Calculations on InCu4Sc [#216] with hybrid DFT (HSE06) yield a density of states within about 0.2 eV of the Fermi energy of 0.091 states/eV per atom.
Calculations on Ga7Co5Zr [#44] with DFT (r2SCAN) yield a mean atoms-in-molecules (AIM) basin volume for Zr of 14.5 Å3, a mean atoms-in-molecules (AIM) basin volume for Co of 12.5 Å3 and a mean atoms-in-molecules (AIM) basin volume for Ga of 14.2 Å3.
With r2SCAN+rVV10, we obtain for C7H5BrN2S [P-1] a Br NQCC (absolute value) of 582 MHz and a highest pure quadrupole resonance frequency of bromine of 291 MHz.
Calculations on Cs_i diffusion in caesium uranate [#139] (ion charge: 1, path: the easiest) with r2SCAN on a learned potential's paths yield a migration barrier Em of 0.12 eV.
With DFT (r2SCAN), we obtain for Rh3Si4 [#62] a volume per atom of 14.2 A^3/atom.
Calculations on TcKCl3 [#15] with r2SCAN+rVV10 yield an energy above the convex hull of 57 meV per atom, an atomization energy per atom of 3.79 eV per atom and a calculated density of 3.29 g/cc.
With DFT (r2SCAN), we obtain for IrVZr [#38] an interband contribution to ε2 at 0.5 eV of 89, an interband contribution to ε2 at 0.75 eV of 68, an interband contribution to ε2 at 1 eV of 58, an interband contribution to ε2 at 1.25 eV of 48, an interband contribution to ε2 at 1.5 eV of 38 and an interband contribution to ε2 at 2 eV of 29.
With DFT (r2SCAN), we obtain for SnRhZnS4 [#74] a G-modulus of 30.4 GPa, a tensile modulus of 81.4 GPa, a transverse contraction ratio of 0.34, a calculated density of 5.03 g/cc, a hydrostatic bulk modulus of 84.2 GPa and an elastic anisotropy index Aᵁ of 1.1.
With r2SCAN+rVV10, we obtain for RhSrSi [#129] an interband contribution to ε2 at 0.5 eV of 17, an interband contribution to ε2 at 0.75 eV of 18, an interband contribution to ε2 at 1 eV of 27, an interband contribution to ε2 at 1.25 eV of 16, an interband contribution to ε2 at 1.5 eV of 17 and an interband contribution to ε2 at 2 eV of 9.0.
Calculations on Ti4Sn2C [I4/mmm] with DFT (r2SCAN) yield a C11 of 255 GPa, a C12 of 65.1 GPa, a C13 of 41.4 GPa, a C33 of 266 GPa, a C44 of 28.0 GPa and a C66 of 79.8 GPa.
With DFT (r2SCAN), we obtain for ZnSr2PN [#11] (at 300 K) a median mean free path of heat-carrying phonons of 31 nm, a median group speed of heat-conducting phonon modes of 2.5 km s⁻¹ and a median heat-carrier lifetime of 11 ps.
Calculations on Al0.52B0.35P0.13O1.63 glass with r2SCAN+rVV10 (remark: a learned potential made the glass) yield an electronic contribution to the dielectric constant of 2.40 and a static relative permittivity of 5.36.
Calculations on MoW3S8(0001) surface [#187] with r2SCAN+rVV10 yield a surface energy of 0.20 J/m².
With DFT (r2SCAN), we obtain for GaZn3Sr2Ge4 [#115] an average QTAIM charge of Sr of 1.40 e, an average QTAIM charge of Zn of 0.05 e, an average QTAIM charge of Ga of 0.09 e and an average QTAIM charge of Ge of -0.76 e.
With r2SCAN+rVV10, we obtain for In3TlCs2I6 [#12] a formation energy of -0.93 eV per atom.
Calculations on DyK3Si2O7 [#193] with DFT (r2SCAN) yield an electron effective mass m* of 0.58 m0.
With DFT (LDA), we obtain for NaAuTe [F-43m] a formation energy of -0.48 eV per atom.
Calculations on Pd2MnO6 [#58] with DFT (r2SCAN) yield a mean Mn spin magnetic moment including the spin polarization it induces of 3 Bohr magnetons.
Calculations on a neutral Cu vacancy in Y4RuCu3 [P4/mmm] (site 2h at 0.5 0.5 0.25, Cu-rich) with DFT (r2SCAN) yield a formation energy of 0.80 eV.
Calculations on SnAuGeAs [#160] with r2SCAN+rVV10 yield a DOS at EF with SOC of 0.33 per eV per atom.
With r2SCAN+U+rVV10, we obtain for InMnIBr2 [#11] a first-neighbor distance r(Mn–Br) of 2.52 Å, a first-neighbor distance r(Mn–I) of 2.71 Å and a first-neighbor distance r(In–Br) of 3.18 Å.
Calculations on Ga0.21Se0.79 glass with r2SCAN+rVV10 (remark: a learned potential made the glass) yield a mass density (ρ) of 4.473 g/cc, a tensile modulus of 19.202 GPa, a CN_avg of 2.582, an average bond length of 2.402 Å and a ΔEf of -0.256 eV per atom.
Calculations on WRb2Cl6(1 1 0) surface [#12] (top layer RbCl3, then W) with r2SCAN+U+rVV10 yield a surface energy of 0.16 J/m².
With r2SCAN+rVV10, we obtain for Zn4MnTe5 [P3m1] a volume per atom of 28.7 A^3/atom.